DFT results

C14H10N2 (space group P21/c) by HSE06+D3(BJ) -> theoretical smallest direct gap 3.374 eV
intermetallic Ba2SnBi2 (space group P4/mbm), (100) facet, 8.4 Å thick film by LDA (remark: doubtful) -> density of states within about 0.2 eV of the Fermi level 0.742 states/eV per atom
copper uranium sulfide (Cu2U3S7) (space group P63) by r²SCAN -> electron density of states mass 6.0 m_e, effective density of conduction states at 300 K 3.7e+20 per cm³, distance to the next conduction band of its spin 0.00 eV, distance to the conduction bottom of the other spin 0.68 eV, hole mass 2.6 m_e, hole density of states mass 2.3 m_e
SrCo(PO4)2 (space group R-3) by HSE06 -> theoretical least direct gap 2.52 eV
intermetallic NaSr3 (space group Pm-3m) by r²SCAN -> bulk modulus 11 GPa
intermetallic CaCdSn (space group P-62m), (10-10) facet, CaCdSn-terminated, with Cd beneath by r²SCAN -> work function 3.6 eV
Cu2MgSe2 (space group R-3m), electrons by r2SCAN + SOC (remark: The undoped crystal's own electrons and holes change the coefficient by 10 μV/K or more up to 10¹⁸ per cm³ at 900 K, and the second set's often at heavier doping and lower temperature too. Those values hang on the gap, and on giving electrons and holes the same relaxation time. r2SCAN usually makes a gap too narrow. HSE06 gives these bands a gap of 1.27 eV) -> Seebeck coefficient at 300 K (doping 1e+18 per cm³) -204 μV/K, Seebeck coefficient at 300 K (doping 1e+19 per cm³) -68 μV/K
calcium zinc germanide (Ca2ZnGe3) (space group P63/mmc) by r²SCAN -> states at the Fermi level per eV per atom of its element (Ca 3d) 0.087, states at the Fermi level per eV per atom of its element (Zn 3d) 0.003, states at the Fermi level per eV per atom of its element (Ge 4s) 0.031, states at the Fermi level per eV per atom of its element (Ge 4p) 0.11
potassium calcium protactinium sulfide (K3Ca2PaS6) (space group C2/m) by r2SCAN+rVV10 shifted to the HSE06 gap -> refractive index at 589 nm (perpendicular to the ab plane) 2.11, refractive index at 589 nm (along b) 2.19, refractive index at 589 nm (along a) 2.19
V4MoWMnFe (space group Pmm2), 1/1 SL by HSE06 -> density of states within about 0.4 eV of the Fermi level 0.371 states/eV per atom
Ti5Ir6In (space group Cmmm) by r²SCAN -> unscreened plasma energy of free electrons 3.92 eV, least unscreened plasma energy over polarisations 2.79 eV, lowest plasmon 13.11 eV, sunlight absorbed by an opaque piece 44 %, daylight through a 10 nm film 14 %, width of hyperbolic range 0.00 eV
LaCuO3 (space group R-3c), +2.4% uniaxial strain along [0001], other dimensions held by AM05 -> theoretical band gap 0.0 eV